Simulation summary

SrSb$_{2}$F$_{12}$ in C2 by r²SCAN+rVV10 -> electron effective mass m$_{e}$* at 3° from the (001) normal 0.79 m0, effective mass of electrons in the plane perpendicular to that direction 0.86 m0
RbBiO2 in C2/c by r2SCAN -> electron effective mass along b 0.59 m0, effective electron mass at 7° to the a direction 0.62 m0, electron effective mass m$_{e}$* at 7° from the (001) normal 2.0 m0
PbHf$_{3}$O$_{8}$ (lead hafnium oxide) in P2 by r2SCAN -> electron effective mass along b 0.95 m0, electron effective mass at 10° from the normal to the bc plane 1.2 m0, electron effective mass along a direction 10° from [001] 3.0 m0
K-Au-Bi compound K$_{3}$Au$_{3}$Bi$_{2}$ in R-3m by r²SCAN+rVV10 -> in-plane electron effective mass m*$_{ab}$ 0.12 m0, m$_{e}$*[001] 6.2 m0
K$_{3}$HgF$_{7}$ (potassium mercury fluoride) in Cm by r2SCAN -> electron effective mass along b 23 m0, effective electron mass at 5° to the a direction 31 m0
SrPtBr$_{4}$ (strontium platinum bromide) in I-4m2 by r²SCAN+rVV10 -> in-plane electron effective mass m*$_{ab}$ 0.46 m0, m$_{e}$*[001] 5.4 m0
Y(HCO2)3 in R3m by r2SCAN -> in-plane electron effective mass m*$_{ab}$ 1.2 m0, m$_{e}$*[001] 1.6 m0
Rb$_{3}$Sr$_{2}$BiO$_{6}$ (rubidium strontium bismuth oxide) in C2/m by r2SCAN -> effective electron mass at 18° to the a direction 0.51 m0, electron effective mass along b 0.56 m0, electron effective mass m$_{e}$* at 18° from the (001) normal 0.58 m0
KNa$_{2}$BN$_{2}$ in I4/mmm by r2SCAN -> in-plane electron effective mass m*$_{ab}$ 0.40 m0, m$_{e}$*[001] 0.57 m0
CmTeI in Pmmn by r²SCAN+rVV10 -> electron effective mass along b 1.8 m0, electron m* (∥ a) 2.3 m0, m$_{e}$*[001] 4.8 m0
C$_{8}$H$_{22}$Al$_{2}$F$_{2}$N$_{2}$O$_{8}$P$_{2}$ in P-1 by r²SCAN+rVV10 -> effective mass of electrons normal to the (100) plane 0.74 m0, m$_{e}$*[001] 1.0 m0, m$_{e}$* at 10° from the (010) plane normal 2.1 m0
SrNpBr6 in C2/m by r²SCAN+rVV10 -> electron effective mass m$_{e}$* at 11° from the (001) normal 4.9 m0, effective electron mass at 11° to the a direction 8.2 m0, electron effective mass along b 14 m0
CuZn2SeO6 in C2/c by r2SCAN -> electron effective mass at 8° from [10−1] 0.29 m0, electron effective mass along b 0.35 m0, electron effective mass m$_{e}$* at 21° from the (001) normal 0.43 m0
ReHCl$_{6}$ in P-1 by r²SCAN+rVV10 -> m$_{e}$*[001] 0.82 m0, conduction-band effective mass along the [1−10] axis 11 m0
Nb4Rh5Bi5 in I-4 by r2SCAN -> in-plane electron effective mass m*$_{ab}$ 1.4 m0, m$_{e}$*[001] 0.33 m0
BaPtWO6 in P312 by r2SCAN -> in-plane electron effective mass m*$_{ab}$ 2.2 m0, m$_{e}$*[001] 34 m0